Computed values

## Sr3Rh4As4 (I-43m)
DFT-r2SCAN results
ε′(633 nm): -1.3
imaginary part of the dielectric function at 633 nm: 15

## orthorhombic CaNi4Ir (Cmmm)
DFT-r2SCAN results
G-modulus: 74.1 GPa
modulus of elasticity: 190 GPa
Poisson coefficient: 0.28
calculated density: 9.14 g cm⁻³
bulk modulus: 142 GPa
universal anisotropy: 0.13

## trigonal TiNb2RuN4 (P-3m1), same cell size and shape as TiMo2RuN4
DFT (LDA) results
density of states N(E) averaged over approximately E_F ± 0.2 eV: 0.574 states/eV per atom

## trigonal AcNiOsO6 (P312)
r2SCAN+U results
V_zz at the Ni nucleus: 0.81 ×10²¹ V/m²
electric field gradient asymmetry η at the nickel nucleus: 0.00
Ni quadrupolar coupling magnitude: 3.16 MHz
highest pure quadrupole resonance frequency of nickel: 1.58 MHz
electric field gradient asymmetry η at the actinium nucleus: 0.00